With r2SCAN, we obtain for Mg5In6Ga (Immm, orthorhombic) (remark: metallic, and in good metals electrons carry most of the heat) a bulk/shear modulus ratio of 2.76, a longitudinal elastic wave velocity (vl) of 3.62 km s⁻¹, a vt of 1.79 km s⁻¹, a Debye velocity of 2.01 km s⁻¹, a Debye temperature of 212 K and a minimum phonon thermal conductivity of 0.50 W/m·K.
With r2SCAN, we obtain for Ca2Co2Ge2N (C2/m, monoclinic) (remark: metallic, and in good metals electrons carry most of the heat) a bulk/shear modulus ratio of 1.58, a longitudinal elastic wave velocity (vl) of 5.42 km s⁻¹, a vt of 3.18 km s⁻¹, a Debye velocity of 3.52 km s⁻¹, a Debye temperature of 413 K and a minimum phonon thermal conductivity of 1.0 W/m·K.